Calculated properties

WNb2MoAs4 (Pmm2)
functional: DFT-PBEsol
cell volume: 132.0 Å³
number of formula units Z: 1

CeLaTa2Se2 (P4mm)
functional: DFT-PBE
cell volume (Z = 1): 156.5 Å³

EuScO3 (Pnma)
functional: DFT-r2SCAN
unit cell volume (20 atoms): 252.6 Å³

NaCoTaS3 (P3m1)
functional: DFT-r2SCAN
unit cell volume: 106.0 Å³
number of atoms in the cell: 6

CoAg2Cu3 (P-3m1)
functional: DFT-PBEsol
unit cell volume: 78.74 Å³
number of formula units Z: 1

LuNiOsSi2 (I-4m2)
functional: DFT-r2SCAN
unit cell volume (10 atoms): 152.3 Å³

Pb4SSe3 (P4/mmm)
functional: GFN1-xTB (tight binding)
conventional cell volume: 202.5 Å³
number of atoms in the cell: 8
volume per atom: 25.31 Å³

zincblende GaBi
functional: DFT-r2SCAN
unit-cell volume: 256.5 Å³
number of formula units Z: 4